| crystal | space group | case | method | remark | result |
|---|---|---|---|---|---|
| B32 InNa | - | free holes | r2SCAN+SOC | The undoped crystal's own electrons and holes change the coefficient by 10 μV/K or more up to 10²¹ per cm³ at 300 K, up to 10²¹ at 600 K and up to 10²¹ at 900 K, and the second set's often at heavier doping and lower temperature too. Those values, of which some even have their sign reversed, hang on the overlap, and on giving electrons and holes the same relaxation time. r2SCAN can close a real gap. HSE06 gives these bands no gap | peak relaxation-time-normalized power factor at 300 K 0.65 ×10¹⁰ W/(m K² s); peak relaxation-time-normalized power factor at 600 K 1.9 ×10¹⁰ W/(m K² s); peak relaxation-time-normalized power factor at 900 K 2.3 ×10¹⁰ W/(m K² s) |
| GaIrCoSc | F-43m, cubic | - | r2SCAN | metallic, and in good metals electrons carry most of the heat | κ_e (Wiedemann–Franz, 300 K) 76 W/m·K; bulk/shear modulus ratio 2.20; speed of sound (longitudinal) 4.88 km s⁻¹; transverse sound velocity 2.59 km s⁻¹; average acoustic velocity 2.90 km s⁻¹; θ_Debye 355 K; theoretical minimum κ_L 0.95 W/m·K |
| NaSiON | Pca2_1, orthorhombic | - | r2SCAN | - | formation energy per atom -1.92 eV/atom |
| In3WMo2O12 | C2/m, monoclinic | - | r2SCAN | - | formation energy per atom -2.02 eV/atom |
| In5S8 | F-43m, cubic | - | r2SCAN | - | magnetization M 0.08 μB per atom |
| Rh2TaGa | I4/mmm | (110) surface | r2SCAN | - | E_surf 2.47 J m⁻² |
| Ag3Ba4Te | Pm, monoclinic | - | r2SCAN | - | mean Ba Bader volume 33.1 Å3; mean Ag Bader volume 39.9 Å3; mean Te Bader volume 49.0 Å3 |
| InTmBa2Se5 | Cmc2_1, orthorhombic | - | r2SCAN+rVV10 and r2SCAN | - | average energy of the polar longitudinal-optic modes 21 meV |
| ZnNi16Y2 | R3m, rhombohedral | - | r2SCAN | - | electronic DOS at the Fermi energy 1.08 per eV per atom |
| ZnCo2V2 | P4/mbm, tetragonal | - | r2SCAN | - | V 3d PDOS per atom integrated over occupied states 4.1; occupied V 3d band centre relative to E_F -2.32 eV; Co 3d PDOS per atom integrated over occupied states 7.9; occupied Co 3d band centre relative to E_F -2.48 eV; Zn 3d PDOS per atom integrated over occupied states 9.9; occupied Zn 3d band centre relative to E_F -7.42 eV |
| AgCs2Sb | Cmcm, orthorhombic | - | LDA | - | electron band mass 0.41 m_0 |
| CrTaTi | P3m1, trigonal | - | r2SCAN | - | magnetization M 0.00 μB per atom |
| C6H6N2OS2 | P2_1, monoclinic | - | r2SCAN+rVV10 | - | distance to the convex hull 271 meV/atom; cohesive energy per atom 4.70 eV/atom; volumetric mass density 1.64 g/cm^3 |
| Ga4CdSb4Se | R3m, rhombohedral | - | HSE06 with spin-orbit coupling | - | calculated energy gap 0.56 eV |
| GaPtMn | P-62m, hexagonal | - | r2SCAN | - | electronic DOS at the Fermi energy 0.38 per eV per atom |
| amorphous Si oxynitride with 49% N | - | - | r2SCAN+rVV10 | a learned potential made the glass | Cahill-Pohl minimum thermal conductivity at 300 K 1.4 W/m·K; Cahill–Pohl κ_min in the high-temperature limit 1.9 W/m·K; v_L 8.34 km s⁻¹; transverse speed of sound 4.80 km s⁻¹ |